Calculated properties

[r2SCAN+rVV10] FrAuSiS3 (C2/m, #12), calculated at 300 K: median heat-carrier speed in the least thermally conductive direction = 0.77 km s⁻¹, median τ of heat-carrying phonons along the direction of lowest κ = 11 ps